Simulation summary

formula & symmetry & theory & result \\
\hline
La$_2$Au$_4$Zn$_2$AlGa & C222 & r2SCAN+SOC & unit-cell volume 416.9 Å³; number of formula units Z 2; volume per atom 20.85 Å³ \\
HfTiGe$_2$O$_8$ & Cmmm & PBEsol & conventional cell volume (24 atoms) 250.7 Å³ \\
Ga2TaTe5 & P-1 & r2SCAN+rVV10 & unit-cell volume (64 atoms) 1987 Å³ \\
Nb$_4$Mo$_2$C$_3$ & P3m1 & PBEsol & cell volume V 119.5 Å³; number of formula units Z 1 \\
YCuIn$_3$ & I4mm & WC & unit-cell volume (10 atoms) 222.8 Å³ \\
Ni$_2$Sc$_2$Te$_5$ & P$\bar{1}$ & r2SCAN+rVV10 & volume of the unit cell (Z = 4) 938.2 Å³ \\
Hf2ZrTiO8 & P-42m & PET-OMAD-S (machine-learned potential) & conventional cell volume 127.3 Å³; number of atoms in the cell 12 \\
Si-III & - & B1WC & cell volume V (16 atoms) 286.1 Å³ \\